MACE-MPA-0 (machine-learned potential) gives Na2CaCl4 [C2/m] a unit-cell volume of 382.5 Å³ and a number of formula units Z of 2.
DFT (r2SCAN) predicts that gallium monophosphide [P42/mnm, No. 136] has a cell volume V of 170.8 Å³, a number of atoms in the cell of 8 and a volume per atom of 21.35 Å³.
r2SCAN+rVV10 gives Mo2WSTe5 [Cm, No. 8] a conventional cell volume (18 atoms) of 447.7 Å³.
HSEsol predicts that Sn15TiZn8O40 [Cm, No. 8] has a unit-cell volume of 1618 Å³ and a number of formula units Z of 2.
DFT (r2SCAN) gives Pb7Ca [P4/mmm, No. 123] a volume of the unit cell (8 atoms) of 244.9 Å³ and a volume per atom of 30.61 Å³.
PET-MAD-S 1.6 (machine-learned potential) gives Zn3Mg3S2TeSe3 [Cm, No. 8] a conventional cell volume of 582.5 Å³, a number of formula units Z of 2 and a volume per atom of 24.27 Å³.
DFT (r2SCAN) gives Zr3Ti3N [Fd-3m] a volume of the conventional unit cell (112 atoms) of 1967 Å³.
rVV10 gives BiHf [P63/mmc, No. 194] a cell volume (8 atoms) of 219.6 Å³ and a volume per atom of 27.45 Å³.
r2SCAN+rVV10 predicts that RbBaBiBr6 [P-31c] has a cell volume V (18 atoms) of 740.3 Å³ and a volume per atom of 41.13 Å³.
DFT (r2SCAN) predicts that MoMgBaO5 [P-1, No. 2] has a volume of the conventional unit cell (32 atoms) of 523.2 Å³ and a volume per atom of 16.35 Å³.
PET-MAD-S 1.6 (machine-learned potential) predicts that TiMo2 [P-3m1] has a cell volume V (3 atoms) of 47.35 Å³.
BEEF-vdW gives Au2ZnAgPd4In4 [Cm] a cell volume (Z = 2) of 442.1 Å³.